DFT results

compound & space group & system & method & remark & result \\
\hline
C2/c PrNbO4(22-1) on R-3m RbLuS2(0001) & - & - & r2SCAN+rVV10 & - & work of separation 0.24 J/m²; shortest distance across 2.91 Å; interface dipole 1.44 eV \\
(001)-oriented LaMnNbO6Sr surface & Pc, No. 7 & - & r2SCAN+U & - & surface energy 1.2 J/m² \\
LaTlSe2 & R-3m & - & PBEsol & - & theoretical band gap 1.4 eV \\
B4PaRu & Cmmm, No. 65 & - & r2SCAN & - & mean Bader basin volume (Pa) 16.8 Å³; mean Bader basin volume (Ru) 13.6 Å³; mean Bader basin volume (B) 7.9 Å³ \\
Ga2S2Se & R-3m & on the lattice of Sc2S2Se & r2SCAN+D3(BJ) & doubtful: the gap is so narrow that the bands may be crossed or inverted & theoretical band gap 0.1 eV \\
Al2Pd9Ta & P4/mmm, No. 123 & - & r2SCAN & - & field gradient Vzz (Ta) -0.54 ×10²¹ V/m²; field gradient's asymmetry (Ta) 0.00; quadrupole coupling size (Ta) 41.0 MHz; highest NQR line (Ta) 8.80 MHz; field gradient Vzz (Al) 0.09 ×10²¹ V/m²; field gradient's asymmetry (Al) 0.00 \\
ordered Mg0.2Cd0.8O & I-4, No. 82 & uniaxial strain ε = -1.5% along [001] & PBEsol & - & lowest optical phonon at the zone centre (negative if imaginary) 77.35 cm⁻¹ \\
BaRuO3 & P3m1 & - & r2SCAN & - & theoretical band gap 0.4 eV \\